Calculated properties

* Mg4Ni2U2O11 in P4/mmm: r2SCAN+U unit cell volume 236.5 Å³, number of atoms in the cell 19
* CdMgSSe in P-4m2: PET-OMAD-S (machine-learned potential) unit cell volume 202.3 Å³, number of formula units Z 2, volume per atom 25.29 Å³
* CdYAsSe in R3m: DFT-LDA unit cell volume (hexagonal axes) 353.2 Å³, number of formula units Z 3
* La5YSe4 in I4/m: r²SCAN unit cell volume 598.9 Å³, number of atoms in the cell 20
* PdCu8 in I4/mmm: N12 unit cell volume (18 atoms) 215.8 Å³
* Sr2NiPdTe4 in C2/m: PET-OMat-S (machine-learned potential) unit cell volume 493.5 Å³, number of formula units Z 2, volume per atom 30.85 Å³
* AuCu3-type MgPd3: r²SCAN unit cell volume 60.76 Å³, number of formula units Z 1, volume per atom 15.19 Å³
* Na3YBr6 in P21/c: r²SCAN unit cell volume (20 atoms) 592.6 Å³
* TmMn4Ge in Cmcm: r²SCAN unit cell volume (Z = 4) 404.6 Å³, volume per atom 16.86 Å³
* Mg2Cd2S2TeSe in Pm: r²SCAN unit cell volume 217.8 Å³, number of formula units Z 1, volume per atom 27.22 Å³
* Mg3Pd4Al in I4/mmm: SG4 unit cell volume 241.7 Å³, number of atoms in the cell 16, volume per atom 15.11 Å³
* LaNiGe in P4/nmm: GGA-PBEsol unit cell volume 120.8 Å³, number of formula units Z 2
* Ba6As3O2 in I4/mmm: r2SCAN+rVV10 unit cell volume 703.6 Å³, number of atoms in the cell 22, volume per atom 31.98 Å³
* Ca3Ni4Ga2 in C2/m: r²SCAN unit cell volume 332.3 Å³, number of atoms in the cell 18
* ZrTiS4 in P2/m: HSE06+D3 unit cell volume 117.7 Å³, number of formula units Z 1
* Ag2Zn3Al3 in R32: vdW-DF-cx unit cell volume (hexagonal axes, 24 atoms) 379.4 Å³
* TiV2O6 in Cm: r2SCAN+U unit cell volume (Z = 2) 196.7 Å³, volume per atom 10.93 Å³
* TlGeSbBr6 in P312: SCAN+rVV10 unit cell volume 313.4 Å³, number of atoms in the cell 9
* orthorhombic perovskite SrHfO3 in Pnma: r2SCAN+rVV10 unit cell volume 270.8 Å³, number of atoms in the cell 20
* La2Pd3GaSi4 in P-4m2: r²SCAN unit cell volume 184.6 Å³, number of atoms in the cell 10
* NbTaSi4 in F222: GGA-PBEsol unit cell volume 345.6 Å³, number of formula units Z 4, volume per atom 14.40 Å³
* IrRh2NiAl4 in Pmm2: GGA-PBEsol unit cell volume (Z = 1) 103.4 Å³
* O3-NaTiO2 in R-3m: r²SCAN unit cell volume (hexagonal axes, Z = 3) 125.4 Å³, volume per atom 10.45 Å³
* CsAgI2 in I4/mcm: r2SCAN+rVV10 unit cell volume 616.3 Å³, number of atoms in the cell 16, volume per atom 38.52 Å³